Computed values

Within DFT (r2SCAN), Zn<sub>9</sub>Pt<sub>4</sub>Ti<sub>11</sub> (Cmmm) is found to have a Ti–Pt nearest-neighbor distance of 2.60 Å, a Zn–Zn nearest-neighbor distance of 2.68 Å, a Ti–Zn nearest-neighbor distance of 2.71 Å and a Pt–Zn nearest-neighbor distance of 2.76 Å.
Within derived from AMSET without the carriers' screening of phonons (r2SCAN's bands fitted to HSE06's, with spin-orbit coupling), and from the phonons' Boltzmann equation (r2SCAN), BaTe3O7 (P21/c) is found to have a figure of merit zT at 900 K and optimal electron doping, with κ<sub>l</sub> scaled from its 300 K value of 0.148.
Within DFT (r2SCAN), CaPtZnSi2 (I-4m2) is found to have a Ca 3d PDOS at E<sub>F</sub> (states/eV/Ca atom) of 0.26, a Pt 5d PDOS at E<sub>F</sub> (states/eV/Pt atom) of 0.26, a Zn 3d PDOS at E<sub>F</sub> (states/eV/Zn atom) of 0.017 and a Si 3p PDOS at E<sub>F</sub> (states/eV/Si atom) of 0.31.
The Cr<sub>Mg</sub> defect in magnesium selenate (Cmcm) (assuming phase equilibrium with the bulk decomposition products) was studied in r2SCAN with HSE06 band edges (remark: further charges may be stable), where its formation energy (charge -4, Fermi level at VBM) equals 20.65 eV.